| compound | space group | case | theory | remark | result |
|---|---|---|---|---|---|
| Ba6Au3Sb | P21/m | - | r2SCAN | - | maximum ρλ over the transport axes 84.0 ×10⁻¹⁶ Ω m² |
| Zr₃Y₄O₁₂ | P-1 | v_Zr, site 2i at 0.15 0.6 0.33, in the growth that favours it most | r2SCAN with HSE06 band edges | - | defect formation energy at the valence band maximum (q = -4) 14.10 eV |
| VBa₂N₃ | Cmce | O_N, site 8f at 0 0.1 0.37 | r2SCAN with HSE06 band edges | further charges may be stable | number of singly occupied orbitals in the +1 charge state 0.00; number of singly occupied orbitals in the 0 charge state 1 |
| Na2Co(PO4)F | P63/m | - | r2SCAN+U | - | distance to the convex hull 0.0 meV/atom; D_calc 3.49 g/cm^3 |